Computed values

When K4HgP2 [R-3m, no. 166] is calculated with r2SCAN+rVV10, the magnetic moment is 0.00 μB/formula unit.
When Cs2Ag2ZrTe4 [C222, no. 21] is calculated with HSE06+D3, the magnetic moment is 0.00 μB/formula unit.
We ran DFT-r2SCAN on Ag2Zn3O4 [P-42m] and found that its magnetic moment is 0.00 μB/formula unit.
We ran DFT-HSE06 on SrGa4O7 [C2/c] and found that its magnetic moment is 0.00 μB/formula unit.
We ran DFT (LDA) on CaCoS2O8 [C2/m] (remark: other calculations of this phase find no net moment) and found that its magnetic moment is 3.0 μB/formula unit.
When Hg2(S2)(SO4) [C2, no. 5] is calculated with r2SCAN+rVV10, the magnetic moment is 0.00 μB/formula unit.
We ran r2SCAN+D4 on HfAu2 [I4/mmm, no. 139] and found that its magnetic moment is 0.17 μB/formula unit.
When ScW2Re2C4 [P63mc] is calculated with DFT-r2SCAN, the magnetic moment is 0.00 μB/formula unit.